Calculated properties

According to DFT-PBEsol, MnPd2 in Pnma has a unit cell volume (12 atoms) of 170.6 Å³. According to DFT-PBEsol, Cd2SeTe in P3m1, No. 156 has a volume of the unit cell of 123.5 Å³, a number of formula units Z of 1 and a volume per atom of 30.88 Å³. At the DFT-PBEsol level, MgZn2Cd2HgTe6 in Cm, No. 8 shows a unit cell volume (24 atoms) of 767.1 Å³. At the r2SCAN+rVV10 level, HfVS2Se2 in P-3m1, No. 164 shows a unit cell volume (6 atoms) of 129.6 Å³.